Task: estimate the HSE06 result for Li$_{4}$VO$_{4}$Cl (#4).
Answer: calculated lowest direct bandgap 5.42 eV

Q: What does HSE06 give for GeTe3I2 (P-3m1)?
A: The calculated lowest direct bandgap is 1.26 eV.

Q: What does PBE give for calcium sulfate (#88)?
A: The calculated lowest direct bandgap is 6.02 eV.

Task: estimate the HSE06 result for rock-salt BaTe (Fm-3m).
Answer: calculated lowest direct bandgap 2.71 eV

Q: What does HSE06 give for strontium tungsten oxide (Sr$_{3}$W$_{2}$O$_{9}$) (#167)?
A: The calculated lowest direct bandgap is 5.02 eV and the calculated band gap with SOC is 4.90 eV.

Q: What does r2SCAN+D4 give for Nb$_{2}$O$_{4}$(TeO$_{3}$) (#5)?
A: The calculated lowest direct bandgap is 3.13 eV.

Q: What does HSE06 give for LaPaO4 (R-3m)?
A: The calculated lowest direct bandgap is 5.20 eV and the calculated band gap with SOC is 4.82 eV.

Task: estimate the r2SCAN result for Ca$_{2}$Ag(PO$_{4}$)$_{2}$ (#2).
Answer: calculated lowest direct bandgap 0.90 eV